Task: estimate the r2SCAN result for HfV2S4 [P21212].
Answer: density ρ 5.34 g/cm3, E_compound − E_competing phases 17 meV/atom and cohesive energy (E_coh) 5.45 eV per atom

Task: estimate the PBE result for cerium boride (CeB₃) [P2/m].
Answer: density ρ 6.19 g/cm3, E_compound − E_competing phases 152 meV/atom, cohesive energy (E_coh) 6.22 eV per atom and DOS(E_F) 0.68 per eV per atom